| Compound | Space group | Case | Method | Surface electron affinity [eV] |
|---|---|---|---|---|
| (111)-oriented carbon surface | Fd-3m | H-passivated thin film, t = 8.2 Å | GGA-PBEsol | 0.81 |
| CaAl2Se2S2 | Cccm | (001) surface, ending in half a plane of Ca over Se, from the bulk band edges | HSE | 1.01 |